First-principles data

crystal & symmetry & system & theory & remark & result & measured \\
\hline
hexagonal close-packed titanium & - & under an applied pressure of 3 GPa & DFT (r2SCAN) & without LO-TO splitting & highest Γ-point phonon frequency 184 cm^-1 & - \\
ArTl$_2$F$_6$ & Fm$\bar{3}$m & - & DFT (r2SCAN) & - & shear elastic modulus 30 GPa; modulus of elasticity in tension 80 GPa & - \\
Mn$_2$FeCo & P4/mmm & - & DFT (r2SCAN) & - & theoretical density 7.44 g/cm3; cohesive energy per atom 3.92 eV/atom & - \\
triclinic NiLi2RbF6 & P-1 & - & r2SCAN+U & the magnetic order is undecided & highest magnetic moment on any atom 1.74 μB; magnetisation μ$_{0M}$ 0.09 T; energy of the lowest non-ferromagnetic order relative to the ferromagnetic state 0.0 meV per magnetic atom & - \\
tetragonal ScCsH4 & P4/mmm & - & the Bethe-Salpeter equation (on r2SCAN's bands) & - & BSE-calculated electron–hole binding energy of the lowest-lying spin-singlet exciton 0.652 eV & - \\
perovskite potassium zinc fluoride & - & - & hybrid DFT (HSE06) & - & calculated direct band gap 8.07 eV & - \\
β-manganese monoboride & - & transition: Curie & PBE force theorem, Monte Carlo & - & T$_C$ (magnetic force theorem) 937 K & Curie temperature 578 K \\
AlB$_2$N$_2$P & I$\bar{4}$m2 & +2.4% biaxial strain in (001), no Poisson relaxation & DFT (r2SCAN) & - & calculated lowest direct band-gap energy E$_{dir}$ 1.522 eV & - \\
GaAl2P3 & P3m1 & - & DFT (PBEsol) & - & lowest zone-center optical phonon frequency (negative if imaginary) 78.54 cm^-1; lattice thermal conductivity at 300 K, averaged over x, y and z 45.83 W/(m·K); lattice thermal conductivity κ$_⊥$ (normal to c) at 300 K 51.62 W/(m·K); lattice thermal conductivity parallel to c (300 K) 34.26 W/(m·K); average κ$_L$ at 300 K (isotopically pure) 46.88 W/(m·K) & - \\
B2NP & Amm2 & -4.5% uniaxial strain along [100] & PBE+D3 & - & strain energy 32.10 meV/atom; uniaxial stress (+ tensile, − compressive) -20.60 GPa & - \\
MnZr(BO$_3$)$_2$ & R$\bar{3}$ & - & DFT (PBE) & - & net magnetization 0.0 μ_B/atom & - \\
BeNiF$_5$ & P1 & - & r2SCAN+U & - & net magnetization 0.1 μ_B/atom & - \\